Calculated properties

CeIrH3 (Cmcm) by DFT-r2SCAN => ħω_p 3.62 eV, Fermi velocity v_F (rms) 5.31 ×10⁵ m/s, ρ·λ 24.4 ×10⁻¹⁶ Ω m², ω_p,min 0.84 eV, largest principal value of ω_p 6.13 eV, ρ_0λ along the best axis 9.04 ×10⁻¹⁶ Ω m²
ScRu2Si (Cmcm) by DFT-r2SCAN => mean interband ε″ (800–2500 nm) 29
Ca3ZnMnO6 (R-3c) by DFT-HSE06 => calculated band gap 4.25 eV
CsAgTe3 (C2/c) by r2SCAN+rVV10 => shortest Ag–Te distance 2.69 Å, shortest Te–Te bond length 2.82 Å, shortest Cs–Ag distance 3.65 Å